Simulation summary

- CaNi2Al3 (space group P6/mmm): DFT (r2SCAN) total spin moment per formula unit 0.00 μB
- MgHgZn2S4 (space group I-42m, No. 121): r²SCANh total magnetic moment per formula unit 0.00 μB
- BiSbRuFeO6 (space group R3, No. 146): DFT (PBEsol) (remark: another spin order may be lower) total spin moment per formula unit 3.66 μB
- Pd(BF4)F (space group P4/n): DFT (r2SCAN) total magnetic moment per formula unit 0.00 μB
- Mn5Ga2Ge (space group I-4m2): DFT (r2SCAN) (remark: not the ground state) magnetic moment 0.00 μB per formula unit
- ThCr2Si2-type LaNi2As2: DFT (r2SCAN) net magnetic moment 0.00 μB per formula unit
- Magnéli phase V4O7: DFT (LDA) magnetic moment 0.83 μB per formula unit
- RbIn4 (space group I4/mmm): DFT (r2SCAN) net moment per formula unit 0.00 μB